Simulation summary

Formula, Symmetry, Functional, Result
C8H12Li2N2O13, #11, r2SCAN+rVV10, calculated E_g 2.86 eV
Cu4PtNi4, #139, DFT-r2SCAN, largest on-site spin moment (sphere-integrated) 0.53 μ_B